Computed values

Q: What does r2SCAN+rVV10 give for rhombohedral Y₈Pt₃PTe₄ in R-3m, rhombohedral?
A: The density of states at the Fermi energy including spin-orbit interaction is 0.59 per eV per atom.